DFT results

At the r2SCAN level, LiMgP in No. 129 shows a conventional cell volume (6 atoms) of 113.5 Å³.